crystal  space group  functional  result  experiment
Ag5BiSe4  #12  r2SCAN shifted to the HSE06 gap + SOC  n (E ∥ b, λ = 589 nm) 3.13; n(589 nm) at 33° from c 3.53; principal refractive index at 589 nm (19° from a) 4.31  -
Ca2Mg5Si8O22F2  #12  r2SCAN shifted to the HSE06 gap  n(589 nm) at 40° from c 1.59; n (E ∥ b, λ = 589 nm) 1.59; principal refractive index at 589 nm (26° from a) 1.60  refractive index = 1.602 (fluor-tremolite, monoclinic, at 589 nm, greatest principal value)
RbNaTiO3  #15  r2SCAN shifted to the HSE06 gap  refractive index along the a axis at 589 nm 1.77; refractive index at 589 nm normal to the ab plane 1.86; n (E ∥ b, λ = 589 nm) 1.87  -
KLi2VCl6  R-3  r2SCAN+U+rVV10 shifted to the HSE06 gap  ordinary index no at 589 nm (E ⊥ c) 1.72; real part of the refractive index for E ∥ c at 589 nm 1.70  -
AgCoPtO4  #74  r2SCAN+U shifted to the HSE06 gap  refractive index along the a axis at 589 nm 2.80; n (E ∥ b, λ = 589 nm) 3.04; real part of the refractive index for E ∥ c at 589 nm 2.99  -
Rb3GaO3  #12  r2SCAN shifted to the HSE06 gap  n(589 nm) at 38° from c 1.70; n (E ∥ b, λ = 589 nm) 1.73; principal refractive index at 589 nm (52° from a) 1.74  -
Rb2CuAuF8  Immm  r2SCAN shifted to the HSE06 gap  refractive index along the a axis at 589 nm 1.47; n (E ∥ b, λ = 589 nm) 1.72; real part of the refractive index for E ∥ c at 589 nm 1.75  -
Sc2OCl3  #12  r2SCAN+rVV10 shifted to the HSE06 gap  n(589 nm) at 18° from c 1.24; principal refractive index at 589 nm (49° from a) 3.32; n (E ∥ b, λ = 589 nm) 2.76  -
Cs3Cd2Br5Cl2  I4/mmm  r2SCAN+rVV10 shifted to the HSE06 gap  ordinary index no at 589 nm (E ⊥ c) 1.87; real part of the refractive index for E ∥ c at 589 nm 1.86  -
CeScO2Se  #99  r2SCAN shifted to the HSE06 gap  ordinary index no at 589 nm (E ⊥ c) 2.10; real part of the refractive index for E ∥ c at 589 nm 2.11  -
CoSn(SO4)2  #2  r2SCAN+U shifted to the HSE06 gap  principal refractive index at 589 nm (10° from a) 1.80; n(589 nm, E nearly ⊥ ac) 1.81; n(589 nm) at 14° from c 1.83  -
TlCaI3  Cmcm  r2SCAN shifted to the HSE06 gap + SOC  refractive index along the a axis at 589 nm 2.28; n (E ∥ b, λ = 589 nm) 2.27; real part of the refractive index for E ∥ c at 589 nm 2.25  -